DFT results

HoNiC2 (Amm2) / DFT (r2SCAN) / Cv(50 K) 14.8 J/(mol K) / Cv(100 K) 36.0 J/(mol K) / Cv(200 K) 62.0 J/(mol K) / Cv(298 K) 74.8 J/(mol K) / Cv(600 K) 90.0 J/(mol K) / Cv(1000 K) 95.6 J/(mol K)
L12 AlNi3 / DFT (r2SCAN) / Cv(50 K) 11.6 J/(mol K) / Cv(100 K) 45.2 J/(mol K) / Cv(200 K) 78.8 J/(mol K) / Cv(298 K) 89.2 J/(mol K) / Cv(600 K) 97.2 J/(mol K) / Cv(1000 K) 98.8 J/(mol K); vs experiment: heat capacity = 100 J/(mol K)
ordered Sc1.5Al0.5N (P63/mmc) / DFT (r2SCAN) / Cv(50 K) 5.7 J/(mol K) / Cv(100 K) 22.5 J/(mol K) / Cv(200 K) 48.6 J/(mol K) / Cv(298 K) 60.3 J/(mol K) / Cv(600 K) 70.8 J/(mol K) / Cv(1000 K) 73.2 J/(mol K)
Al20Cr2Ce (Fd-3m) / DFT (r2SCAN) / Cv(50 K) 74 J/(mol K) / Cv(100 K) 253 J/(mol K) / Cv(200 K) 446 J/(mol K) / Cv(298 K) 508 J/(mol K) / Cv(600 K) 557 J/(mol K) / Cv(1000 K) 568 J/(mol K)
L21 GaTiNi2 / DFT (r2SCAN) / Cv(50 K) 25.2 J/(mol K) / Cv(100 K) 60.8 J/(mol K) / Cv(200 K) 86.4 J/(mol K) / Cv(298 K) 93.2 J/(mol K) / Cv(600 K) 98.0 J/(mol K) / Cv(1000 K) 99.2 J/(mol K)
Co4B6O13 (I-43m) / r2SCAN+U / Cv(50 K) 25 J/(mol K) / Cv(100 K) 97 J/(mol K) / Cv(200 K) 221 J/(mol K) / Cv(298 K) 317 J/(mol K) / Cv(600 K) 474 J/(mol K) / Cv(1000 K) 531 J/(mol K)
Ga2Ca2O2Se3 (P-3m1) / r2SCAN+rVV10 / Cv(50 K) 49.5 J/(mol K) / Cv(100 K) 119.7 J/(mol K) / Cv(200 K) 180.0 J/(mol K) / Cv(298 K) 199.8 J/(mol K) / Cv(600 K) 216.9 J/(mol K) / Cv(1000 K) 221.4 J/(mol K)
K2CdSn (Cmcm) / DFT (r2SCAN) / Cv(50 K) 62.8 J/(mol K) / Cv(100 K) 86.8 J/(mol K) / Cv(200 K) 96.0 J/(mol K) / Cv(298 K) 98.0 J/(mol K) / Cv(600 K) 99.2 J/(mol K) / Cv(1000 K) 99.6 J/(mol K)